r2SCAN gives CaLaF5 [C2/c, no. 15] (remark: has imaginary modes) an optical permittivity ε_opt of 2.46, a refractive index (RI) of 1.57, a birefringence of 0.039, an optical reflectivity at photon energies below Eg of 0.049, an electronic polarizability αe of 7.74 Å³ per formula unit and a max. polar LO freq. of 491 cm-1.
HSE06 predicts that Sr4(CN2)N2 [Pnma, no. 62] has a theoretical Eg^dir of 2.32 eV and a bandgap calculated with spin–orbit coupling (SOC) of 2.16 eV.
r2SCAN predicts that tetragonal SrHfO3 [I4/mcm] (remark: doubtful: two programs disagree under PBEsol) has an εs of 34.3. When SrHfO3 (Pnma) is measured, the static permittivity is 19 (approximate value).
PBEsol+DMFT at 600 K predicts that MnV5N3 [Cm, no. 8] (double counting: following, bands: pbesol, kelvin: 600) has a minimum of the magnetic-ion character at the VBM and at the CBM (DMFT, 0 if gapless or if the gap is set by a wide band) of 0.00 %.
r2SCAN gives Au8GaGe2 [P2/m, no. 10] a 5d-projected electron count per Au site in the occupied bands of 9.7, a mean energy of the filled gold 5d states measured from the Fermi level of -4.74 eV, a 4s-projected electron count per Ga site in the occupied bands of 1.4, a mean energy of the filled gallium 4s states measured from the Fermi level of -6.91 eV, a 4p-projected electron count per Ga site in the occupied bands of 2.5 and a mean energy of the filled gallium 4p states measured from the Fermi level of -4.51 eV.
r2SCAN gives LaAgAl [P-62m, no. 189] a lanthanum electric field gradient (Vzz) of 7.28 ×10²¹ V/m², a quadrupole asymmetry parameter for lanthanum of 0.54, a La quadrupolar coupling constant CQ (absolute value) of 36.2 MHz, a highest NQR transition frequency for La of 7.53 MHz, an aluminum electric field gradient (Vzz) of 0.77 ×10²¹ V/m² and a quadrupole asymmetry parameter for aluminum of 0.27.
r²SCAN+rVV10, against HSE06's band edges predicts that a Li-for-Cd substitution in ordered Mg0.4Cd0.6Te0.2S0.8 [I-4m2, no. 119] has an acceptor ionization energy ΔEA from the valence band edge of 0.68 eV and a deepest defect level measured from the nearest band edge of 0.68 eV.
r2SCAN predicts that YIn(AsO4)2 [I-4m2, no. 119] has an εs of 10.1.
r2SCAN predicts that Ti2WAl [P4/mmm, no. 123] has a mean imaginary dielectric constant ε₂ due to interband transitions at wavelengths of 800 to 2500 nm of 25.
SOGGA predicts that NbW3 [P4/mmm] has a DOS near EF (about ±0.2 eV) of 0.393 states/eV per atom, an average vF of 7.871 10⁵ m/s, a Voigt–Reuss–Hill shear modulus of 132.7 GPa, a Hill-averaged Young's modulus of 345.7 GPa, a C11 of 495.2 GPa and a C12 of 192.2 GPa.
r2SCAN gives ScV2Ga4 [I4/mmm, no. 139] an ω_max of 299 cm-1, a ⟨ωph⟩ of 187 cm-1, a Debye characteristic temperature from the first moment of the phonon spectrum of 360 K, a largest gap in the vibrational density of states (VDOS) of 0 cm-1, a zero-point vibrational energy of 34.9 meV per atom and a constant-volume specific heat (Cv, 298 K) of 0.381 kJ/(kg K).
r2SCAN predicts that Ca2Pt4GeSi3 [P-4m2] has a worst-axis ρ0λ of 74.2 ×10⁻¹⁶ Ω m².